First-principles data

compound & space group & functional & result \\
\hline
Ba$_{2}$BiAlS$_{5}$ & #36 & r2SCAN+rVV10 & shortest Al–S bond length 2.21 Å; shortest Bi–S bond length 2.59 Å; shortest Ba–S bond length 3.12 Å \\
Nb$_{3}$SIBr$_{6}$ & #156 & r2SCAN+rVV10 & shortest Nb–S bond length 2.40 Å; shortest Nb–Br bond length 2.55 Å; shortest Nb–I bond length 2.97 Å \\
chalcopyrite zinc tin nitride & #122 & DFT (r2SCAN) & shortest Zn–N bond length 2.05 Å; shortest Sn–N bond length 2.07 Å \\
CsVO(SO$_{4}$)$_{2}$ & #14 & DFT (r2SCAN) & shortest S–O bond length 1.44 Å; shortest V–O bond length 1.55 Å; shortest Cs–O bond length 3.10 Å \\